C₂H₆MnO₆P₂ [P-1]
functional: r2SCAN+rVV10
shortest H–O bond length: 1.00 Å
shortest H–C bond length: 1.09 Å
shortest P–O bond length: 1.50 Å
shortest Mn–O bond length: 2.07 Å